With PBEsol+SOC, we obtain for Pd7Au2 (P-31m, trigonal) an electronic density of states near the Fermi level (within about 0.2 eV) of 1.537 states/eV per atom.
With r²SCAN with HSE06 band edges, we obtain for a substitutional Li impurity at the Cd site in Cu2CdGeTeS3 (Cm, monoclinic) (in the growth that favours it most) an E_form (EF at midgap) of 0.23 eV.
Calculations on a film of ScSi on BP(001) with r2SCAN yield a γ_int of 0.68 J m⁻².
Calculations on Rb2SnF2Cl4 (C2/m, monoclinic) (on the lattice of Rb2GeF2Cl4) with r2SCAN yield a calculated bandgap energy of 3.9 eV.
Calculations on Ru2NbIn (P4/mmm, tetragonal) with r2SCAN yield a nearest-neighbour bond length d(Ru–Nb) of 2.70 Å and a nearest-neighbour bond length d(Ru–In) of 2.82 Å.
With r²SCAN+rVV10, we obtain for Ca4P2Te (I-42d, tetragonal) an atomic volume of 25 Å^3/atom.
Calculations on holes in parkerite-type Pd3Bi2Se2 with HSE06 + spin-orbit coupling yield a thermopower at 300 K for a doping level of 1e+18 cm⁻³ of -5 μV K⁻¹, a thermopower at 300 K for a doping level of 1e+19 cm⁻³ of -5 μV K⁻¹, a thermopower at 300 K for a doping level of 1e+20 cm⁻³ of -5 μV K⁻¹ and a thermopower at 300 K for a doping level of 1e+21 cm⁻³ of -8 μV K⁻¹.
With r2SCAN, we obtain for NdAu2Ge2 (I4/mmm, tetragonal) an incompressibility of 104 GPa.